DFT results

With PBEsol, Reuss's bound at 300 K, we obtain for Cu$_{4}$Zr$_{3}$Ge$_{2}$ (space group P$\bar{6}$2m) a Reuss-averaged bulk modulus at 300 K (PBEsol) of 143 GPa.

Calculations on Tl$_{3}$Hg$_{4}$Pd$_{2}$Pr (space group I$\bar{4}$m2) with PBEsol, Reuss's bound at 300 K yield a Reuss-averaged bulk modulus at 300 K (PBEsol) of 62.7 GPa.

With PBEsol, Reuss's bound at 300 K, we obtain for ScHo$_{3}$As$_{4}$ (space group Pm$\bar{3}$m) a Reuss-averaged bulk modulus at 300 K (PBEsol) of 83.2 GPa.

Calculations on SrAu4In2 (space group I4/mmm) with PBEsol, Reuss's bound at 300 K yield a Reuss-averaged bulk modulus at 300 K (PBEsol) of 78.9 GPa.

Calculations on Bi$_{2}$Ba (space group P2$_{1}$/m) with PBEsol, Reuss's bound at 300 K yield a Reuss-averaged bulk modulus at 300 K (PBEsol) of 28.1 GPa.

Calculations on La3Se4 (space group I-43d) with PBEsol, Reuss's bound at 300 K yield a Reuss-averaged bulk modulus at 300 K (PBEsol) of 68.7 GPa.

With PBEsol, Reuss's bound at 300 K, we obtain for B2 YZn (space group Pm-3m) a Reuss-averaged bulk modulus at 300 K (PBEsol) of 64 GPa. In the lab, it shows a bulk modulus of 62 GPa.

Calculations on Tl$_{4}$Hg$_{3}$ (space group I$\bar{4}$3d) with PBEsol, Reuss's bound at 300 K yield a Reuss-averaged bulk modulus at 300 K (PBEsol) of 27.6 GPa.

With PBEsol, Reuss's bound at 300 K, we obtain for titanium diphosphide (space group P4/nmm) a Reuss-averaged bulk modulus at 300 K (PBEsol) of 138 GPa.

With PBEsol, Reuss's bound at 300 K, we obtain for CsGaH4 (space group Pnma) a Reuss-averaged bulk modulus at 300 K (PBEsol) of 7.4 GPa.

Calculations on Ni$_{2}$BaGe$_{2}$ (space group C2/m) with PBEsol, Reuss's bound at 300 K yield a Reuss-averaged bulk modulus at 300 K (PBEsol) of 55 GPa.

Calculations on Pr2BiN (space group P4/nmm) with PBEsol, Reuss's bound at 300 K yield a Reuss-averaged bulk modulus at 300 K (PBEsol) of 62 GPa.